Calculated properties

boron nitride (P6_3/mmc, No. 194), interstitial Zn diffusion, hexagonal, 2+ charge state by HSE06 → E_mig within the (0 0 1) plane 0.35 eV
Ga3PAs2 (Cmc21), (110) surface, 11.6 Å film by HSE12 (remark: doubtful: it includes the strain energy of another functional's geometry) → E_surf 0.65 J/m²